AlInN₂ [R3m, #160], biaxially strained by +1.5% in the (0001) plane / GGA-PBEsol / bulk modulus K 148 GPa
In3AlSb4 [P-4m2] / GGA-PBEsol / bulk modulus K 45 GPa
SnCdRaTe₄ [I-4, #82] / r²SCAN+rVV10 / bulk modulus K 21 GPa
ZrB [Pmmm] / GGA-PBE / bulk modulus K 158 GPa